First-principles data

compound; space group; functional; result
Cs3K(NO3)2; P-3m1; r2SCAN; highest spin moment in any atom-centred sphere 0.27 Bohr magnetons
monoclinic MoInCa2O6; #14; r²SCAN+U; "highest spin moment in any atom-centred sphere 0.53 Bohr magnetons; energy change from the most favourable altermagnetic order to the most favourable competing order -0.8 meV per magnetic atom"